First-principles data

Within derived from HSE06, and from the study of self-trapping (r2SCAN, with the carrier's self-interaction removed), with any spin-orbit correction, Pb2SrCl6 (Pnnm) is found to have a calculated Eg (incl. any SOC shift) − small electron polaron level depth of 1.03 eV.